P-6m2 TaN(10-11) on P-3m1 Ge2Sb2Te5(0001) by r²SCAN+rVV10 => closest atomic contact across the interface 2.74 Å, interface dipole 0.63 eV
monoclinic BaCaNi (C2/m, monoclinic) by r²SCAN+rVV10 => number of electrons in occupied 5p states per Ba atom 6.0, DOS-weighted average of E − EF over occupied Ba 5p states -14.09 eV, number of electrons in occupied 3d states per Ni atom 9.1, DOS-weighted average of E − EF over occupied Ni 3d states -1.60 eV
monoclinic GeSi₂Se₆ (C2/c, monoclinic), at 300 K by r²SCAN+rVV10 => lattice thermal conductivity along the a axis within a single 100 nm grain 1.5 W/mK, lattice thermal conductivity κL of an individual 100 nm crystallite along the b axis 1.2 W/mK, grain-interior phonon thermal conductivity parallel to c at 100 nm grain size 1.2 W/mK
rhombohedral Ta₃Nb₃GaPt (R3̄, rhombohedral), 2 + 2 superlattice by r2SCAN => average volume per atom 17.2 Å3/atom
cubic K₂NaUI₆ (Fm3̄m, cubic) by SOGGA (remark: doubtful: it includes the strain energy of another functional's geometry) => enthalpy of formation -1.12 eV/atom
bcc Na(100)/rock-salt ThP(100) by r²SCAN+rVV10 => ideal work of separation (W_sep) 0.760 J/m2, closest atomic contact across the interface 2.79 Å, interfacial contact potential -0.274 eV
Sn–Ga–In–O glass (14.1 at.% Sn, 11.9 at.% Ga, 11.2 at.% In and 62.8 at.% O) by r²SCAN+rVV10 (remark: a learned potential made the glass) => cv (harmonic, 100 K) 0.168 kJ/(kg K), cv (harmonic, 150 K) 0.249 kJ/(kg K), cv (harmonic, 200 K) 0.313 kJ/(kg K), cv (harmonic, 250 K) 0.360 kJ/(kg K), cv (harmonic, 300 K) 0.395 kJ/(kg K), cv (harmonic, 400 K) 0.440 kJ/(kg K)
rhombohedral NaBiHf₂O₆ (R3, rhombohedral), +2% uniaxial strain along [11-20] by PBEsol => average volume per atom 13.4 Å3/atom
orthorhombic CuAg₂Au₂Zn (Pmc2₁, orthorhombic) by r2SCAN => imaginary part of the interband dielectric function at 0.5 eV 159, imaginary part of the interband dielectric function at 0.75 eV 89, imaginary part of the interband dielectric function at 1 eV 34, imaginary part of the interband dielectric function at 1.25 eV 16, imaginary part of the interband dielectric function at 1.5 eV 9.2, imaginary part of the interband dielectric function at 2 eV 4.8
Rb2MnSeS2 (C2/m) by r²SCAN+rVV10 => net spin moment 0.00 μB per atom
orthorhombic Nb₂VB₄ (Immm, orthorhombic) by r2SCAN => K0 278 GPa
monoclinic Ba₂PdTeO₆ (C2/m, monoclinic) by r2SCAN => modulus of elasticity in shear 32.5 GPa, Young's modulus 88.3 GPa, negative ratio of transverse to axial strain 0.36, theoretical density 6.71 g/cm^3, modulus of hydrostatic compression 103 GPa, AU 1.6